First-principles data

1. Y4Cu2ZnAl [R-3m]: r2SCAN conventional cell volume (hexagonal axes, 24 atoms) 531.8 Å³, volume per atom 22.16 Å³